Computed values

r2SCAN+rVV10 run on amorphous Ti88Ta12 oxide (remark: a learned potential made the glass) finished: ⟨Z*⟩ of O = -2.66 e, ⟨Z*⟩ of Ta = 6.56 e, ⟨Z*⟩ of Ti = 5.36 e
r2SCAN+rVV10 run on amorphous Hf0.62Nb0.38O2.19 (remark: a learned potential made the glass) finished: ⟨Z*⟩ of Hf = 5.16 e, ⟨Z*⟩ of Nb = 5.86 e, ⟨Z*⟩ of O = -2.49 e
r2SCAN+rVV10 run on amorphous silicon-hydrogen (92 at.% Si and 8 at.% H, 2.391 g/cm3) (remark: a learned potential made the glass) finished: ⟨Z*⟩ of H = -0.73 e, ⟨Z*⟩ of Si = 0.06 e
r2SCAN+rVV10 run on amorphous Zn0.62W0.2Ga0.18O1.49 (remark: a learned potential made the glass) finished: ⟨Z*⟩ of Ga = 2.96 e, ⟨Z*⟩ of O = -1.94 e, ⟨Z*⟩ of W = 4.99 e, ⟨Z*⟩ of Zn = 2.23 e
r2SCAN+rVV10 run on amorphous In0.52Si0.28W0.2O1.94 (remark: a learned potential made the glass) finished: ⟨Z*⟩ of In = 3.39 e, ⟨Z*⟩ of O = -1.89 e, ⟨Z*⟩ of Si = 3.36 e, ⟨Z*⟩ of W = 4.94 e
r2SCAN+rVV10 run on amorphous Sn64Ga27Mg9 oxide (remark: a learned potential made the glass) finished: ⟨Z*⟩ of Ga = 3.08 e, ⟨Z*⟩ of Mg = 2.21 e, ⟨Z*⟩ of O = -2.04 e, ⟨Z*⟩ of Sn = 4.05 e
r2SCAN+rVV10 run on amorphous Sn62In21Ga17 oxide (remark: a learned potential made the glass) finished: ⟨Z*⟩ of Ga = 3.05 e, ⟨Z*⟩ of In = 3.39 e, ⟨Z*⟩ of O = -2.08 e, ⟨Z*⟩ of Sn = 4.09 e
r2SCAN+rVV10 run on amorphous Si56Ca44 oxide (remark: a learned potential made the glass) finished: ⟨Z*⟩ of Ca = 2.34 e, ⟨Z*⟩ of O = -1.75 e, ⟨Z*⟩ of Si = 3.05 e
r2SCAN+rVV10 run on amorphous boron-nitrogen-hydrogen (69 at.% B, 10 at.% N and 21 at.% H, 1.824 g/cm3) (remark: a learned potential made the glass; the alloy has partly unmixed) finished: ⟨Z*⟩ of B = 0.38 e, ⟨Z*⟩ of H = -0.14 e, ⟨Z*⟩ of N = -2.20 e
r2SCAN+rVV10 run on amorphous Zr67Y26Si7 oxynitride with 36% N (remark: a learned potential made the glass) finished: ⟨Z*⟩ of N = -3.23 e, ⟨Z*⟩ of O = -2.65 e, ⟨Z*⟩ of Si = 3.34 e, ⟨Z*⟩ of Y = 3.96 e, ⟨Z*⟩ of Zr = 4.88 e
r2SCAN+rVV10 run on amorphous Hf62Zr38 oxynitride with 47% N (remark: a learned potential made the glass) finished: ⟨Z*⟩ of Hf = 4.87 e, ⟨Z*⟩ of N = -3.40 e, ⟨Z*⟩ of O = -2.77 e, ⟨Z*⟩ of Zr = 5.06 e
r2SCAN+rVV10 run on amorphous Zr0.5Ti0.3Bi0.2O1.9 (remark: a learned potential made the glass) finished: ⟨Z*⟩ of Bi = 4.43 e, ⟨Z*⟩ of O = -2.62 e, ⟨Z*⟩ of Ti = 4.80 e, ⟨Z*⟩ of Zr = 5.30 e
r2SCAN+rVV10 run on amorphous Sn45In35Zr14Ge6 oxide (remark: a learned potential made the glass) finished: ⟨Z*⟩ of Ge = 3.68 e, ⟨Z*⟩ of In = 3.37 e, ⟨Z*⟩ of O = -2.17 e, ⟨Z*⟩ of Sn = 4.10 e, ⟨Z*⟩ of Zr = 5.03 e
r2SCAN+rVV10 run on non-crystalline silicon hafnium aluminum oxide (Si0.39Hf0.36Al0.25O1.875) (remark: a learned potential made the glass) finished: ⟨Z*⟩ of Al = 2.88 e, ⟨Z*⟩ of Hf = 4.53 e, ⟨Z*⟩ of O = -1.96 e, ⟨Z*⟩ of Si = 3.39 e
r2SCAN+rVV10 run on amorphous La0.5Ti0.5O1.75 (remark: a learned potential made the glass) finished: ⟨Z*⟩ of La = 4.31 e, ⟨Z*⟩ of O = -2.53 e, ⟨Z*⟩ of Ti = 4.55 e
r2SCAN+rVV10 run on amorphous Al0.62La0.29Si0.09O1.55 (remark: a learned potential made the glass) finished: ⟨Z*⟩ of Al = 2.70 e, ⟨Z*⟩ of La = 3.95 e, ⟨Z*⟩ of O = -2.01 e, ⟨Z*⟩ of Si = 3.18 e